formula	symmetry	case	method	remark	result
MgLi₂SiS₂Te₂	C2	-	r2SCAN meta-GGA	-	computed direct gap Eg,dir 2.567 eV
CoTa₆As₂	P-62m	-	r2SCAN meta-GGA	-	ħω_p (intraband, unscreened) 3.34 eV; smallest eigenvalue of the unscreened plasma frequency tensor 3.10 eV; first (lowest) plasmon energy 21.51 eV; opaque-surface solar absorptance α_sol 41 %; daylight transmittance of a 10 nm film 20 %; spectral width of the indefinite-permittivity range 0.00 eV
Ag₆SrSi₂	P4/mmm	lattice fixed to that of CaAg₆Si₂	HSE06 hybrid DFT	-	DOS within ~0.2 eV of EF 0.245 states/eV per atom; single-crystal elastic constant C11 136.7 GPa; single-crystal elastic constant C13 76.45 GPa; single-crystal elastic constant C44 53.51 GPa
MnGe2Te4	R-3m	-	r2SCAN meta-GGA	-	solar absorptance of a flat surface 54 %; visible light transmittance of a film 200 nm thick 0.00 %; plasmonic figure of merit −ε′/ε″ at 555 nm 0.00; optical reflectance for 555 nm light 43 %
Cu₇Fe	Fm-3m	-	r2SCAN meta-GGA	-	magnetization M 0.4 μB/atom
ZnHg₂STe₂	I-4m2	point defect Sb_S, 1 in every 5 substituted	MS-B86bl	-	computed energy of the lowest unoccupied state relative to the highest occupied state 0.000 eV
RhSb2	P21/c	at 300 K	r2SCAN meta-GGA	-	phonon frequency below which 50% of the heat is carried for a grain size of 100 nm 78 cm^-1; phonon frequency below which 90% of the heat is carried for a grain size of 100 nm 156 cm^-1
TiNa₂OS₂	P2₁/c	-	r2SCAN meta-GGA	-	pressure coefficient of the band gap dE_g/dP 12.2 meV/GPa; computed change in band gap per unit volumetric strain -0.38 eV; computed change in the smallest direct energy gap per unit volumetric strain -0.34 eV; incompressibility K 30.7 GPa
γ-tellurium dioxide	-	point defect V_O, Wyck. 4a, frac. coords. 0.23 0.36 0.54	r²SCAN with HSE06 band edges	further charges may be stable	charge-state transition level (2+/0) referenced to the VBM 1.94 eV; charge-state transition level (2+/0) under the CBM 2.30 eV
BiCaNa	P-62m	-	r²SCAN+rVV10	-	in-plane (ab) electron effective mass 0.13 m_e; c-axis electron effective mass 0.080 m_e
γ′-AlCo₃	-	-	r2SCAN meta-GGA	-	cobalt 3d density of states at the Fermi energy per eV per cobalt atom 0.60; aluminum 3p density of states at the Fermi energy per eV per aluminum atom 0.28
(100)-oriented SnV₃ surface	Pm-3n	outermost layer half a plane of V, subsurface V₂Sn	r2SCAN meta-GGA	-	sphere-integrated magnetic moment of the topmost vanadium atoms 2.14 μ_B
Ba2SrTiAl2O9	P-3m1	-	OFR2	doubtful: it includes the strain energy of another functional's geometry	ΔHf -2.9 eV atom⁻¹
Pd₆Ca₂GeB	R-3m	-	r2SCAN meta-GGA	-	average QTAIM charge of Ca 1.44 e; average QTAIM charge of Pd -0.51 e; average QTAIM charge of Ge 0.03 e; average QTAIM charge of B 0.17 e
C₁₄H₁₀ClP	P2₁	-	r²SCAN+rVV10 shifted to the HSE06 gap	-	long-wavelength limit of the optical refractive index n∞ 1.88; electronic part of the relative permittivity (εel) 3.55; n at 589 nm 1.94; long-wavelength Δn 0.159; refractive-index anisotropy at 589 nm 0.180; Abbe value 22
CaNi₃C₄O₁₂	R32	-	r²SCAN+U and HSE06	-	wavenumber of the highest-lying longitudinal polar phonon 1614 cm^-1
NpLi₂Cs₂S₄	C2/m	237Np Mössbauer spectrum	r²SCAN+rVV10	-	Np Mössbauer shift δ (w.r.t. NpAl₂) -3 mm/s
DyNaS₂	R-3m	conduction-band electrons	HSE06 hybrid DFT	-	thermoelectric power at 900 K and a carrier density of 1e+18 cm⁻³ -674 uV/K; thermoelectric power at 900 K and a carrier density of 1e+19 cm⁻³ -476 uV/K; thermoelectric power at 900 K and a carrier density of 1e+20 cm⁻³ -281 uV/K; thermoelectric power at 900 K and a carrier density of 1e+21 cm⁻³ -114 uV/K
Hg₂CaRb₃F₉	P-3m1	-	r2SCAN meta-GGA	-	Rb 4p orbital occupancy per atom 6.0; VBM-referenced center of mass of the occupied Rb 4p partial DOS -8.73 eV; Hg 5d orbital occupancy per atom 9.9; VBM-referenced center of mass of the occupied Hg 5d partial DOS -3.96 eV; F 2p orbital occupancy per atom 5.8; VBM-referenced center of mass of the occupied F 2p partial DOS -2.42 eV
YNiCu	Pmma	-	r2SCAN meta-GGA	-	N(EF) 0.68 per eV per atom
(0001)-oriented hexagonal perovskite MgBa₃Sb₂O₉ surface	-	outermost layer half a plane of Mg, subsurface BaO₃, from the bulk band edges	HSE06 hybrid DFT	-	E_vac − E_CBM 0.8 eV
IrYF₇	P2₁/c	-	r2SCAN meta-GGA	-	ΔHf -2.9 eV atom⁻¹
Cu₂Pd₉W	P4/mmm	-	r2SCAN meta-GGA	-	R(450 nm) 61 %; R(550 nm) 63 %; R(633 nm) 67 %; R(650 nm) 67 %
MgAs₂	I4₁22	-	r2SCAN meta-GGA	-	band center of the strongest IR absorption 280 cm^-1; infrared intensity IIR of the strongest IR-active phonon 329 km/mol; total infrared intensity 714 km/mol; wavenumber of the highest-lying longitudinal polar phonon 317 cm^-1
rubidium dodecahydro-closo-dodecaborate	Fm-3	-	r2SCAN meta-GGA	-	average QTAIM charge of Rb 0.89 e; average QTAIM charge of B 0.50 e; average QTAIM charge of H -0.65 e
Sr2PdSi2	C2/m	-	r2SCAN meta-GGA	-	ħω_p (intraband, unscreened) 2.67 eV; smallest eigenvalue of the unscreened plasma frequency tensor 1.05 eV; first (lowest) plasmon energy 12.54 eV; opaque-surface solar absorptance α_sol 51 %; daylight transmittance of a 10 nm film 39 %; spectral width of the indefinite-permittivity range 0.38 eV
(010)-oriented Cu₃TiO₄ surface	Cm	thickness t = 5.9 Å	GGA-PBEsol	-	surface energy γ 0.5 J/m^2
ZnIr₂YLa	Pmmn	under 1.5 GPa pressure	GGA-PBEsol	-	mean atomic volume 20 Å³/atom
C₅H₃BrO₂	Pna2₁	-	r²SCAN+rVV10	-	computed band-gap energy 2.8 eV
YPdAs	P-62m	-	r2SCAN meta-GGA	-	R(450 nm) 43 %; R(550 nm) 42 %; R(633 nm) 45 %; R(650 nm) 46 %
CsAsBrF3	P-1	-	r²SCAN shifted to the HSE06 gap	-	long-wavelength limit of the optical refractive index n∞ 1.68; electronic part of the relative permittivity (εel) 2.84; n at 589 nm 1.72; long-wavelength Δn 0.146; refractive-index anisotropy at 589 nm 0.169; Abbe value 28
CuPd(110) on SrHfO3(001) (orthorhombic perovskite structure)	-	-	r²SCAN+rVV10	this method failed a lab check: a work of adhesion's change between two substrates	work of separation W_sep 1.36 J/m^2; Wad (capped at 2γ_metal) 1.36 J/m^2; equilibrium contact angle 108 °